Computed values

Crystal	Space group	System	Method	Maximum first-shell Hg–neighbour separation r_max [Å]	Average lateral strain [%]
Cd4ZnHgSe5Te	Cm	under uniaxial strain of +3% in the [001] direction	DFT-HSE06	2.791	-1.068